{"formula": "monoclinic SiCl3", "sg": "C2/m, No. 12", "xc": "r2SCAN+rVV10", "unit cell volume (16 atoms) [Å³]": 452.0}
{"formula": "cubic NiO2", "sg": "Fd-3m, No. 227", "xc": "DFT (LDA)", "volume of the unit cell [Å³]": 465.6, "number of atoms in the cell": 48, "volume per atom [Å³]": 9.699}
{"formula": "tetradymite-type Bi2SeTe2", "xc": "r2SCAN+D3(BJ)", "conventional cell volume (hexagonal axes) [Å³]": 494.1, "number of formula units Z": 3}
{"formula": "monoclinic (NH4)2Mo7S14·2NH3", "sg": "Pm, No. 6", "xc": "r2SCAN+rVV10", "unit cell volume (Z = 1) [Å³]": 553.8}
{"formula": "Heusler SnTiRu2", "xc": "DFT-r2SCAN", "unit cell volume (Z = 4) [Å³]": 245.4}
{"formula": "Pb2Cd2Sn4TeS7", "sg": "Cm", "xc": "DFT-PBEsol", "unit cell volume [Å³]": 789.8, "number of atoms in the cell": 32}
{"formula": "TaAu", "sg": "Pmma", "xc": "DFT-PBEsol", "conventional cell volume (4 atoms) [Å³]": 67.70}
{"formula": "orthorhombic NbTa2AsB2", "sg": "Amm2, No. 38", "xc": "DFT-r2SCAN", "unit cell volume [Å³]": 173.1, "number of formula units Z": 2, "volume per atom [Å³]": 14.43}
{"formula": "Sc3Ag2Al2", "sg": "Cmmm", "xc": "DFT-r2SCAN", "unit-cell volume (Z = 2) [Å³]": 270.8}
{"formula": "monoclinic AuSr2AsO6", "sg": "C2/m, No. 12", "xc": "DFT-r2SCAN", "cell volume [Å³]": 264.9, "number of formula units Z": 2, "volume per atom [Å³]": 13.24}
{"formula": "MgPb7SeS7", "sg": "Cm", "xc": "DFT-PBEsol", "conventional cell volume [Å³]": 802.0, "number of formula units Z": 2}
{"formula": "Rh2InSn3", "sg": "Fmm2", "xc": "BEEF-vdW", "unit-cell volume (Z = 4) [Å³]": 494.2}
{"formula": "trigonal MoNbGe2", "sg": "P3m1, No. 156", "xc": "PET-OMat-S (machine-learned potential)", "volume of the conventional unit cell (Z = 2) [Å³]": 133.6}
{"formula": "SrCu2GeSe4", "sg": "P3121", "xc": "DFT-r2SCAN", "cell volume V (24 atoms) [Å³]": 578.2}
{"formula": "tetragonal TaKO3", "sg": "P4mm, No. 99", "xc": "DFT (LDA)", "cell volume (Z = 1) [Å³]": 61.41}
{"formula": "hexagonal Ta3CN2", "sg": "P-6m2, No. 187", "xc": "PET-OMat-S (machine-learned potential)", "volume of the unit cell (Z = 1) [Å³]": 66.79}
{"formula": "cubic SnNi6La12", "sg": "Im-3, No. 204", "xc": "DFT-r2SCAN", "unit cell volume (Z = 2) [Å³]": 1072}
{"formula": "RbAu4Ga6", "sg": "P-6m2", "xc": "PET-OMat-S (machine-learned potential)", "cell volume V (11 atoms) [Å³]": 224.5}
{"formula": "tetragonal VK2FCl4", "sg": "P4/mmm, No. 123", "xc": "DFT-r2SCAN", "cell volume (Z = 1) [Å³]": 204.1, "volume per atom [Å³]": 25.51}
{"formula": "orthorhombic Ag2SiSTe2", "sg": "Cmc21, No. 36", "xc": "DFT-PBEsol", "cell volume V (Z = 4) [Å³]": 621.2, "volume per atom [Å³]": 25.88}
{"formula": "C4H5N3I2", "sg": "P-1", "xc": "r2SCAN+rVV10", "unit cell volume (Z = 2) [Å³]": 387.0}
{"formula": "cubic NbTaSrBaO6", "sg": "F-43m, No. 216", "xc": "mBEEF", "conventional cell volume (40 atoms) [Å³]": 538.1, "volume per atom [Å³]": 13.45}
{"formula": "hexagonal ZnNi2Cs3F9", "sg": "P63/mmc, No. 194", "xc": "PBE+U", "unit cell volume (Z = 2) [Å³]": 483.9, "volume per atom [Å³]": 16.13}
{"formula": "In4SnC2Te", "sg": "P-6m2", "xc": "PET-MAD-S 1.6 (machine-learned potential)", "unit cell volume (Z = 1) [Å³]": 160.8}
{"formula": "orthorhombic WNb2HfSi2", "sg": "Fmm2, No. 42", "xc": "DFT-PBEsol", "volume of the conventional unit cell (Z = 4) [Å³]": 384.0}
{"formula": "tetragonal CuZrSiAs", "sg": "P4/nmm, No. 129", "xc": "DFT-r2SCAN", "cell volume [Å³]": 129.3, "number of formula units Z": 2, "volume per atom [Å³]": 16.16}
{"formula": "NaMgCrF6", "sg": "C2", "xc": "r2SCAN+U", "conventional cell volume [Å³]": 441.4, "number of atoms in the cell": 36}
{"formula": "Na3Ti3Mo4Si4N16", "sg": "P-3m1", "xc": "DFT-r2SCAN", "volume of the conventional unit cell [Å³]": 317.1, "number of formula units Z": 1}
{"formula": "β-GaCo", "xc": "HISS", "cell volume V (Z = 1) [Å³]": 22.39}
{"formula": "FePdTeO6", "sg": "C2", "xc": "r2SCAN+U", "cell volume V [Å³]": 204.3, "number of formula units Z": 2}
{"formula": "tetragonal Zr2LaNaO6", "sg": "P4/mmm, No. 123", "xc": "DFT-r2SCAN", "volume of the unit cell [Å³]": 139.4, "number of atoms in the cell": 10}
{"formula": "orthorhombic AlInBSb3", "sg": "Imm2, No. 44", "xc": "r2SCAN+D3(BJ)", "unit cell volume (12 atoms) [Å³]": 321.2}